Calculated properties

Within DFT (r2SCAN), Fe(N$_{2}$H$_{4}$)(PO$_{4}$) (Pccn) is found to have a cell volume V (Z = 4) of 422.9 Å³.
Ta$_{2}$NbW$_{2}$C$_{5}$ (C2/m) was studied in DFT (r2SCAN), where its cell volume V (20 atoms) equals 217.7 Å³ and its volume per atom equals 10.89 Å³.
Within DFT (r2SCAN), WPtCu (I4mm) is found to have a unit cell volume of 85.18 Å³ and a number of atoms in the cell of 6.
Ti$_{4}$Cr$_{2}$CN (P$\bar{3}$m1) was studied in DFT-PBE, where its cell volume V equals 102.9 Å³ and its number of formula units Z equals 1.
HfNb$_{5}$ (Cmmm) was studied in DFT (r2SCAN), where its conventional cell volume equals 223.6 Å³, its number of atoms in the cell equals 12 and its volume per atom equals 18.63 Å³.
Within r2SCAN+rVV10, CaCd2Sb2 (P-3m1) is found to have a cell volume V (5 atoms) of 142.1 Å³.
tin dioxide (SnO$_{2}$) (P6$_{3}$/mmc) was studied in SevenNet-l3i5 (machine-learned potential), where its volume of the conventional unit cell (Z = 4) equals 357.7 Å³.
Within DFT (r2SCAN), MnAg$_{7}$O$_{2}$ (R$\bar{3}$m) is found to have a unit cell volume (hexagonal axes) of 456.6 Å³ and a number of formula units Z of 3.